DFT results

Compound & Space group & Case & Functional & Remark & Mixing energy [meV/atom] & Interaction parameter [eV per shared site] & Density [g/cm³] & Volume above Vegard's law [%] \\
\hline
Pb0.733La0.267Te & Fm-3m & random substitutional alloy & r2SCAN+rVV10 & The cell didn't keep the structure that is given, since its atoms moved up to 1.1 Å from their sites, so its values are those of a distorted form & 36.2 & 0.370 & 7.47 & 3.5 \\